Calculated properties

ordered Ca₂Zn₀.₅Cd₀.₅Si (P4/mmm) was studied in WC (remark: doubtful: it includes the strain energy of another functional's geometry), where its alloy formation enthalpy from the Fm3̄m parent compounds Ca₂ZnSi and Ca₂CdSi equals 0.868 meV/atom.